Simulation summary

Q: What does PET-OMat-S (machine-learned potential) give for cubic NiSi$_2$ (space group Fm$\bar{3}$m)?
A: The unit cell volume (Z = 4) is 160.1 Å³.

Q: What does HSE12s give for cubic SrMgAl$_4$ (space group F$\bar{4}$3m)?
A: The unit cell volume (24 atoms) is 512.9 Å³.

Q: What does PBE give for rhombohedral Na$_2$TaNbO$_6$ (space group R3)?
A: The volume of the conventional unit cell (hexagonal axes) is 368.4 Å³ and the number of atoms in the cell is 30.

Q: What does r2SCAN give for hexagonal LaIrZn (space group P$\bar{6}$m2)?
A: The unit cell volume (3 atoms) is 65.94 Å³.

Task: estimate the r2SCAN result for hexagonal MoRh (space group P$\bar{6}$m2).
Answer: volume of the conventional unit cell 29.05 Å³ and number of formula units Z 1

Task: estimate the r2SCAN result for trigonal NaYMgF$_6$ (space group P3).
Answer: cell volume V 100.4 Å³, number of formula units Z 1 and volume per atom 11.16 Å³

Q: What does LDA give for orthorhombic Hf$_3$SiO$_8$ (space group Pmm2)?
A: The unit-cell volume is 123.2 Å³ and the number of atoms in the cell is 12.

Task: estimate the r2SCAN result for m-Ni$_4$B$_3$.
Answer: unit cell volume 233.5 Å³, number of atoms in the cell 28 and volume per atom 8.340 Å³

Q: What does PET-OMat-S (machine-learned potential) give for cubic AgBr (space group F$\bar{4}$3m)?
A: The unit cell volume is 251.4 Å³ and the number of formula units Z is 4.

Task: estimate the r²SCAN+rVV10 result for cubic KNaHgTe (space group F$\bar{4}$3m).
Answer: unit-cell volume (Z = 4) 491.8 Å³

Task: estimate the r2SCAN result for monoclinic Ca$_2$MgPt$_2$Al$_3$ (space group Cm).
Answer: conventional cell volume 329.1 Å³, number of atoms in the cell 16 and volume per atom 20.57 Å³

Q: What does r2SCAN give for 3C-SiC (space group F$\bar{4}$3m)?
A: The unit-cell volume (8 atoms) is 83.20 Å³ and the volume per atom is 10.40 Å³.

Q: What does PET-OMat-S (machine-learned potential) give for hexagonal Co$_2$Sn$_3$ (space group P6$_3$/mmc)?
A: The conventional cell volume (10 atoms) is 188.7 Å³.

Q: What does PBEsol give for orthorhombic Ba$_2$Zn$_4$Bi$_3$P (space group C222)?
A: The unit cell volume (20 atoms) is 506.8 Å³.

Q: What does r2SCAN give for tetragonal YPt$_2$B$_2$C (space group I4/mmm)?
A: The unit cell volume is 154.2 Å³ and the number of formula units Z is 2.

Q: What does r2SCAN give for MnCo3 (space group Pm-3m) (remark: doubtful)?
A: The unit-cell volume is 40.07 Å³ and the number of formula units Z is 1.

Task: estimate the LDA result for orthorhombic In$_2$Ga$_2$As$_3$Sb (space group Amm2).
Answer: unit-cell volume 418.8 Å³ and number of formula units Z 2

Task: estimate the r2SCAN result for SrPb4Se4S (space group Immm).
Answer: volume of the conventional unit cell (Z = 2) 584.4 Å³

Q: What does r2SCAN give for Sc2AlN3 (space group P-3m1)?
A: The unit cell volume (Z = 1) is 62.34 Å³.

Task: estimate the r2SCAN result for HfZrFe (space group C2/m).
Answer: volume of the unit cell (Z = 4) 225.1 Å³ and volume per atom 18.76 Å³

Task: estimate the r2SCAN result for HgGaAlSe3Te (space group P1).
Answer: unit cell volume (Z = 1) 195.3 Å³

Q: What does r2SCAN give for orthorhombic Ti$_2$NiB$_2$ (space group Cmmm)?
A: The unit-cell volume is 104.6 Å³ and the number of atoms in the cell is 10.

Q: What does HSE12 give for tetragonal V$_3$Ta$_2$WC$_6$ (space group P4mm)?
A: The volume of the conventional unit cell (Z = 1) is 118.1 Å³.

Q: What does SevenNet-l3i5+D3(BJ) (machine-learned potential) give for Ca4Bi3SbSe8F4 (space group I4mm)?
A: The unit-cell volume (40 atoms) is 922.4 Å³ and the volume per atom is 23.06 Å³.

Task: estimate the MACE-MPA-0+D3(BJ) (machine-learned potential) result for Ga2SeS (space group P-3m1).
Answer: cell volume 188.3 Å³, number of formula units Z 2 and volume per atom 23.53 Å³

Q: What does HSE06 give for rhombohedral KAsF$_6$ (space group R$\bar{3}$m)?
A: The cell volume V (hexagonal axes, Z = 3) is 361.1 Å³ and the volume per atom is 15.05 Å³.

Task: estimate the r2SCAN result for rhombohedral MoIrAl$_3$ (space group R$\bar{3}$m).
Answer: unit cell volume (hexagonal axes) 3706 Å³ and number of atoms in the cell 240

Task: estimate the PBE result for trigonal CrNiAs$_8$ (space group P$\bar{3}$1c).
Answer: volume of the conventional unit cell 366.2 Å³, number of atoms in the cell 20 and volume per atom 18.31 Å³

Task: estimate the r2SCAN result for monoclinic Mg$_2$Ge$_2$Sb$_3$As (space group C2).
Answer: unit cell volume (16 atoms) 473.6 Å³

Q: What does EAM (force field) give for tetragonal Fe$_5$Co$_4$Pd (space group P4/m)?
A: The unit cell volume is 116.9 Å³ and the number of formula units Z is 1.

Task: estimate the MACE-MPA-0 (machine-learned potential) result for TiCu2Zn (space group P4/mmm).
Answer: cell volume V (Z = 1) 55.35 Å³

Task: estimate the LDA result for tetragonal WGe$_2$ (space group I4/mmm).
Answer: cell volume V (Z = 2) 87.69 Å³ and volume per atom 14.61 Å³